Simulation summary

melt-quenched amorphous B$_{22.9}$Al$_{7.3}$Mg$_{7.3}$Si$_{3.3}$O$_{59.2}$ by r2SCAN meta-GGA (remark: a learned potential made the glass) => DC dielectric constant 5.844
melt-quenched amorphous germanium-arsenic-tellurium (24 at.% Ge, 20 at.% As and 56 at.% Te) by r2SCAN meta-GGA (remark: a learned potential made the glass) => DC dielectric constant 20.409
melt-quenched amorphous germanium-silicon-selenium (37 at.% Ge, 5 at.% Si and 58 at.% Se) by r2SCAN meta-GGA (remark: a learned potential made the glass) => DC dielectric constant 15.2
melt-quenched amorphous B$_{11.1}$Si$_{9.6}$Mg$_{8.9}$P$_{7.4}$O$_{63.1}$ by r2SCAN meta-GGA (remark: a learned potential made the glass) => DC dielectric constant 4.654